{"compound": "MgTiNi2Bi2 intermetallic", "space_group": "I-42d", "method": "r2SCAN+rVV10", "total magnetic moment per atom [μB per atom]": 0.00}
{"compound": "Cu2AgSn", "space_group": "P-6m2", "method": "r²SCAN", "basal-plane ρλ [10⁻¹⁶ Ω m²]": 8.068, "(ρλ)_c [10⁻¹⁶ Ω m²]": 7.794}
{"compound": "VNiSn", "space_group": "P63/mmc", "method": "r²SCAN", "total magnetic moment per atom [μB per atom]": 0.00}
{"compound": "Pd5TlSe (palladium thallium selenide)", "space_group": "P4/mmm", "method": "r²SCAN", "calculated electronic band gap [eV]": 0.00}